{"formula": "ZrAl", "sg": "R-3m", "case": "temperature: 1200", "xc": "PET-OMAD, anharmonic (SCPH), on a structure that the potential relaxed and DFT didn't", "vibrational entropy at 1200 K by SCPH in a learned potential [J/(mol K)]": 123.0, "temperature from which it is stable by SCPH in a learned potential [K]": 0.0, "anharmonicity σ, without zero-point motion, at 1200 K by SCPH in a learned potential": 0.27}